First-principles data

At the r2SCAN+rVV10 level, the P6₃/mmc Co(0001)/P6₃/mmc Cd(0001) interface shows a work of separation of 2.06 J/m², a shortest distance across of 2.60 Å and a contact potential of 0.976 eV. According to r2SCAN+rVV10, the P6₃/mmc Dy(101̄1)/R3̄c Ni₃C(011̄2) interface has a work of separation of 4.39 J/m², a shortest distance across of 2.49 Å and a contact potential of -1.33 eV. According to r2SCAN+rVV10, the P6₃/mmc BN(0001)/I4/mmm Ca₂ZnN₂(001) interface, fit 2 has a work of separation of 0.381 J/m², a shortest distance across of 2.93 Å and an interface dipole of -0.0622 eV. At the r2SCAN+rVV10 level, the Fm3̄m LaBi(100)/P4̄2₁c Pd₄S(001) interface shows a work of separation of 2.29 J/m², a shortest distance across of 2.54 Å and a contact potential of -0.96 eV. At the r2SCAN+rVV10 level, the F4̄3m ZnS(110)/P2₁/m ZrSe₃(001) interface shows a work of separation of 0.337 J/m², a shortest distance across of 3.02 Å and an interface dipole of 0.746 eV. At the r2SCAN+rVV10 level, the I4/mmm CaO₂(001)/F4̄3m InP(110) interface shows a work of separation of 1.16 J/m², a shortest distance across of 1.56 Å and an interface dipole of -0.677 eV. At the r2SCAN+rVV10 level, C2/m NbAs2(001) on P-43n Ag3PO4(110) (remark: this method failed a lab check: work of separation) shows a work of separation of 2.68 J/m². According to r2SCAN+rVV10, the Pnma Ni₂Si(001)/P4/nmm SnO(001) interface (remark: this method failed a lab check: work of separation) has a work of separation of 1.26 J/m². At the r2SCAN+rVV10 level, the F4̄3m ZnS(110)/Fd3̄m Bi₂Sn₂O₇(110) interface shows a work of separation of 0.686 J/m², a shortest distance across of 1.97 Å and an interface dipole of 0.605 eV. At the r2SCAN+rVV10 level, the P6₃/mcm Ti₅Si₃(0001)/Pnnm Bi₂O₂S(110) interface (remark: this method failed a lab check: work of separation) shows a work of separation of 3.19 J/m². At the r2SCAN+rVV10 level, P-3m1 CaZn2As2(0001) on I41/amd YPO4(100) shows a work of separation of 0.63 J/m², a shortest distance across of 2.11 Å and an interface dipole of 0.21 eV. At the r2SCAN+rVV10 level, Pnnm Bi2O2S(021) on P63mc MgTe(10-10) shows a work of separation of 0.61 J/m², a shortest distance across of 1.94 Å and an interface dipole of -1.02 eV.